Simulation summary

TaRuS$_4$ (tantalum ruthenium sulfide) (Pmn2$_1$, No. 31) was studied in r2SCAN+rVV10, where its magnetic moment equals 0.00 μB per formula unit.

YTiGe (I4/mmm) was studied in GGA-PBEsol, where its total magnetic moment equals 1.32 μB/formula unit.

Ni$_6$Ge$_2$P (P$\bar{6}$, No. 174) was studied in r²SCAN, where its magnetic moment per formula unit equals 0.00 μB.

Within r²SCAN, YVF7 (P21/m) (remark: another spin order may be lower) is found to have a total spin moment per formula unit of 1.00 μB.

Within GGA-PBE, MgZn(TeO$_3$)$_2$ (R3, No. 146) is found to have a total magnetic moment of 0.00 μB/formula unit.

NaFeF3 (Cmcm) was studied in r2SCAN+rVV10, where its magnetic moment per formula unit equals 0.00 μB.

Within r²SCAN, FeIrO$_3$ (iron iridium oxide) (P6$_3$/mmc, No. 194) is found to have a total spin moment per formula unit of 0.00 μB.

Within r²SCAN, intermetallic ScRu$_3$Ga$_2$ (Cmmm, No. 65) is found to have a magnetic moment per formula unit of 0.74 μB.

Within r2SCAN+U, Co4InO8 (F-43m) (remark: the magnetic order is undecided) is found to have a total spin moment of 1.00 μB/formula unit.

Within r²SCAN, Li$_2$UNp$_2$S$_6$ (lithium uranium neptunium sulfide) (C2/m, No. 12) is found to have a net magnetic moment of 10.00 μB/formula unit.

Within r²SCAN, intermetallic CrPt$_3$ (P6$_3$/mmc, No. 194) is found to have a magnetic moment per formula unit of 0.00 μB.

CsEu$_2$F$_7$ (cesium europium fluoride) (Fd$\bar{3}$m, No. 227) was studied in r2SCAN+rVV10 (remark: the magnetic order is undecided), where its total spin moment per formula unit equals 0.00 μB.

BaCu$_3$Se$_3$ (barium copper selenide) (C2/m, No. 12) was studied in r2SCAN+rVV10, where its total spin moment per formula unit equals 0.00 μB.

Within GGA-PBEsol, Ba2SbO4 (I4/mmm) is found to have a magnetic moment per formula unit of 0.00 μB.

LiGeSi7 (P-43m) was studied in HSE, where its magnetic moment per formula unit equals 0.00 μB.

CeNiBi2 (P4/nmm) was studied in r2SCAN+rVV10, where its total spin moment equals 0.00 μB per formula unit.